formula, method, remark, result
Ge/Si0.59375Ge0.40625 on Si0.59375Ge0.40625(001), HSE06 with spin–orbit coupling, -, electron barrier from the first layer into the second -0.305 eV; hole barrier from the first layer into the second 0.618 eV; theoretical first layer's gap 0.664 eV; theoretical second layer's gap 0.978 eV
In0.375Al0.625As/GaP0.4375Sb0.5625 on In0.375Al0.625As(001), HSE06 with spin–orbit coupling, -, electron barrier from the first layer into the second 0.087 eV; hole barrier from the first layer into the second -0.686 eV; theoretical first layer's gap 1.727 eV; theoretical second layer's gap 1.127 eV
CdSe/Zn0.4375Cd0.4375Mg0.125Se heterojunction (substrate: Zn0.125Cd0.875Se(001)), HSE06 with spin–orbit coupling, -, electron barrier from the first layer into the second 0.382 eV; hole barrier from the first layer into the second 0.0217 eV; theoretical first layer's gap 1.37 eV; theoretical second layer's gap 1.78 eV
AlN/AlGaN (62.5% Al) heterojunction (substrate: AlN(0001)), HSE06 with spin–orbit coupling, -, electron barrier from the first layer into the second -0.644 eV; theoretical first layer's gap 5.64 eV; theoretical second layer's gap 4.69 eV
AlSb/Al0.625Ga0.375Sb on GaSb(001), HSE06 with spin–orbit coupling, -, electron barrier from the first layer into the second 0.019 eV; hole barrier from the first layer into the second -0.173 eV; theoretical first layer's gap 1.456 eV; theoretical second layer's gap 1.302 eV
Al0.0625Ga0.9375As0.5Sb0.5/In0.4375Al0.1875Ga0.375As heterojunction (substrate: InP(110)), HSE06 with spin–orbit coupling, -, electron barrier from the first layer into the second -0.364 eV; hole barrier from the first layer into the second 0.444 eV; theoretical first layer's gap 0.810 eV; theoretical second layer's gap 0.891 eV
InAsSb (31.25% Sb)/InAlSb (12.5% In) heterojunction (substrate: Al0.25Ga0.75Sb(001)), HSE06 with spin–orbit coupling, a layer has next to no gap, electron barrier from the first layer into the second 1.32 eV; hole barrier from the first layer into the second 0.0505 eV; theoretical second layer's gap 1.37 eV
ZnSe/MgSTe (25% Te) heterojunction (substrate: GaAs(110)), HSE06 with spin–orbit coupling, -, electron barrier from the first layer into the second 0.528 eV; theoretical first layer's gap 2.32 eV; theoretical second layer's gap 2.93 eV
β-Al0.75In0.25GaO3/β-Al0.5In0.5GaO3 heterojunction (substrate: β-Al0.75In0.25GaO3(001)), a dielectric-dependent hybrid with spin–orbit coupling, -, electron barrier from the first layer into the second -0.483 eV; theoretical first layer's gap 5.496 eV; theoretical second layer's gap 4.816 eV
Ge/Al0.125Ga0.875P0.8125Sb0.1875 on Ge(110), HSE06 with spin–orbit coupling, this method failed a lab check: barrier for electrons, electron barrier from the first layer into the second 0.288 eV
Hg0.25Mg0.75S0.5625Te0.4375/InAs on InAs(110), HSE06 with spin–orbit coupling, this method failed a lab check: barrier for electrons, electron barrier from the first layer into the second -0.726 eV
ZnO/CdZnO (12.5% Cd) heterojunction (substrate: ZnO(10−10)), HSE06 with spin–orbit coupling, -, electron barrier from the first layer into the second -0.275 eV; theoretical first layer's gap 2.47 eV; theoretical second layer's gap 2.15 eV